Calculated properties

DFT (r2SCAN) predicts that tetragonal Ti4ZnBi2 (I4/mcm) has an avg. Bader charge (Ti) of 1.03 e, an avg. Bader charge (Zn) of -1.49 e and an avg. Bader charge (Bi) of -1.31 e. DFT (r2SCAN) gives LaIr2 (Fd-3m) an average atomic basin volume of lanthanum from Bader analysis of 18.6 Å^3 and an average atomic basin volume of iridium from Bader analysis of 19.2 Å^3. DFT (r2SCAN) gives AgBiO2 (P63/mmc) a m*_DOS (electrons) of 0.47 m₀, an effective DOS N_c (T = 300 K) of 8.2e+18 cm^-3, a ΔE to next CB of 0.34 eV, an effective mass of holes of 1.3 m₀, a m*_DOS,h of 2.0 m₀ and an effective density of states for holes at T = 300 K of 7.3e+19 cm^-3. PET-OMAD-S (machine-learned potential) gives tetragonal TaTiSi2As2 (P4mm) a Voigt–Reuss–Hill shear modulus of 95.29 GPa, a polycrystalline Young's modulus (Hill) of 234.0 GPa, an elastic stiffness c11 of 237.9 GPa, an elastic stiffness c12 of 105.8 GPa, an elastic stiffness c13 of 82.42 GPa and an elastic stiffness c33 of 272.4 GPa. r2SCAN+U predicts that monoclinic Ba2Cu(BO3)2 (C2/m) has a hull distance of 7 meV per atom and a mass density of 5.05 g/cm³. r2SCAN+U predicts that CaMn2O4 (Pbcm) has a G-modulus of 79.1 GPa, a Young's modulus E of 196 GPa, a Poisson ratio of 0.24, a mass density of 4.64 g/cm³, a bulk modulus of 123 GPa and a universal anisotropic index of 0.25. Experimentally, it has a density of 4.63 g/cm³ (marokite, single crystal, X-ray density). DFT (r2SCAN) gives Ni3CrSe4 (P-43m) a mass density of 5.76 g/cm³. DFT (r2SCAN) predicts that the point defect Rh_Mg in wurtzite MgSe (substitution level 1/24) has a substitution energy E_sub of 3.9 eV. DFT (r2SCAN) predicts that orthorhombic La2RuAu (Amm2) has a formation energy of -0.6 eV per atom. DFT (r2SCAN) predicts that trigonal Cs3NaZn2H8 (P-3m1) has a m*_DOS (electrons) of 0.89 m₀, an effective DOS N_c (T = 300 K) of 2.1e+19 cm^-3, a ΔE to next CB of 0.57 eV, an effective mass of holes of 1.5 m₀, a m*_DOS,h of 3.1 m₀ and an effective density of states for holes at T = 300 K of 1.4e+20 cm^-3. DFT (r2SCAN) gives orthorhombic La4Ni3Au (Pmm2) a formation energy of -0.4 eV per atom. r2SCAN+rVV10 predicts that rhombohedral Bi2Ge3Se6 (R3m) (300 K) has a heat-carrier mean free path (median) of 6.8 nm, a median v_g (heat carriers) of 1.3 km/s and a thermal-conductivity-weighted median phonon lifetime of 5.8 ps. optPBE-vdW predicts that WSeTe (Cm) has a volume per atom of 24 Å³ per atom. DFT (r2SCAN) predicts that hexagonal ScMn6Sn2Ge4 (P6/mmm) has a stiffness coefficient c11 of 221 GPa, a stiffness coefficient c12 of 57.1 GPa, a stiffness coefficient c13 of 55.8 GPa, a stiffness coefficient c33 of 187 GPa and a stiffness coefficient c44 of 76.0 GPa. r2SCAN + spin-orbit coupling predicts that p-type transport in cubic ordered In0.875Al0.125Sb (F-43m) (remark: The undoped crystal's own electrons and holes change the coefficient by 10 μV/K or more up to 10¹⁸ per cm³ at 300 K, up to 10¹⁹ at 600 K and up to 10¹⁹ at 900 K, and the second set's often at heavier doping and lower temperature too. Those values, of which some even have their sign reversed, hang on the gap, and on giving electrons and holes the same relaxation time. r2SCAN usually makes a gap too narrow. HSE06 gives these bands a gap of 0.38 eV) has a S at carrier concentration 1e+18 cm⁻³ and T = 900 K of -65 uV/K, a S at carrier concentration 1e+19 cm⁻³ and T = 900 K of 177 uV/K, a S at carrier concentration 1e+20 cm⁻³ and T = 900 K of 187 uV/K and a S at carrier concentration 1e+21 cm⁻³ and T = 900 K of 65 uV/K. QSGW with the vertex gives tetragonal Ga2GeSe (I-42d) an E_g (QSGW with vertex corrections) of 1.34 eV and a minimum vertical gap E_g,dir at the vertex-corrected QSGW level of 1.34 eV. DFT (r2SCAN) predicts that tetragonal Sr5Co2N4 (P4/ncc) has an ab-plane hole mass of 48 m₀. DFT (PBEsol) gives orthorhombic KAgO2 (Pmmm) a lowest q = 0 optical phonon frequency ν_opt (minus sign if imaginary) of 90.81 cm-1. DFT (r2SCAN) predicts that orthorhombic TaCoB2 (Pnma) has a compression modulus of 314 GPa. r2SCAN+U shifted to the HSE06 gap predicts that monoclinic Na2ZnNiF6 (P2_1/c) has a direct absorption onset at α = 1 μm⁻¹ of 6.62 eV, a calculated E_onset − E_g of 0.41 eV, a direct absorption onset at α = 10 μm⁻¹ of 7.51 eV, a linear absorption coefficient (direct transitions, 589 nm) of 0.00 per μm and an ideal solar conversion efficiency of a 0.5 micron thick PV cell without phonon-assisted absorption of 0.0 %. r2SCAN+rVV10 predicts that YSbAs2 (Pm) has a free-carrier plasma frequency of 1.15 eV, a Fermi-surface rms average of v_F of 5.63 ×10⁵ m/s, a ρ_0 × λ of 221 ×10⁻¹⁶ Ω m², a ħω_p,min of 0.31 eV, a maximum plasma energy ħω_p of 1.46 eV and a ρ × λ (best axis) of 150 ×10⁻¹⁶ Ω m². AM05 gives LuRu2GeC (Cmcm) a density of states within about 0.2 eV of the Fermi energy of 0.502 states/eV per atom. DFT (r2SCAN) gives Rb2Mg(H2P2O7)2·2H2O (P-1) a volume per atom of 12 Å³ per atom. GW (G0W0 from HSE06) predicts that hexagonal ZnTe (P6_422) (under biaxial strain of -3% in the (10-10) plane, other dimensions fixed) has a calculated energy gap of 1.6 eV. Measurements on unstrained ZnTe (cubic, F-43m) find a band gap of 2.26 eV (300 K). DFT (r2SCAN) predicts that tetragonal YScIn6 (P4/mmm) has a SC gap of 0.14 meV, a London penetration depth λ_L of 40 nm, a superconducting coherence length of 810 nm, an electronic specific heat coefficient γ including electron-phonon enhancement of 15 mJ/(K² mol of formula units), a density of states at the Fermi level for both spins of 0.51 per eV per atom and a free-carrier plasma frequency of 6.1 eV. DFT (r2SCAN) gives monoclinic Cu2CrVO4 (P2/m) a net magnetization of 0.0 μB per atom. DFT (r2SCAN) predicts that NaLiLa2Ti4O12 (P1) has a r2SCAN band gap without spin-orbit coupling of 2.69 eV. DFT (r2SCAN) gives tetragonal Mn3Pd12Si (P4/mmm) a μ_0M of 0.73 T and a spin polarization ratio at the Fermi level of -24 %. DFT (r2SCAN) gives orthorhombic SrFe2B6 (Immm) a number of 3d electrons per iron atom in filled states of 6.7, a centroid of the occupied Fe 3d PDOS (E_F = 0) of -3.01 eV, a number of 2p electrons per boron atom in filled states of 2.6 and a centroid of the occupied B 2p PDOS (E_F = 0) of -5.01 eV. r2SCAN+U shifted to the HSE06 gap predicts that monoclinic Rb3Ni2PaO6 (C2/m) has a static index of refraction (electronic only) of 1.91, an ε_∞ of 3.65, an index of refraction at 589 nm of 1.94, a birefringence Δn at long wavelengths of 0.073, a Δn(589 nm) of 0.080 and an Abbe coefficient of 40. DFT (r2SCAN) predicts that Y2Pt3AuAl4 (P-4m2) has a L* value of 82, an a* of 0.00, a color parameter b* of 9 and a CIELAB chroma of 9. r2SCAN+U gives BaCu3O4 (Pm-3n) a formation energy of -1.1 eV per atom.